First-principles data

compound; space group; system; functional; isomer shift against CaSnO3 or SnO2 (Sn) [mm/s]; quadrupole splitting (Sn) [mm/s]; field gradient Vzz (Sn) [×10²¹ V/m²]; field gradient's asymmetry (Sn)
U2Ru2Sn; P4/mbm; 119Sn Mössbauer spectrum; r²SCAN; 1.79; -0.81; 9.79; 0.00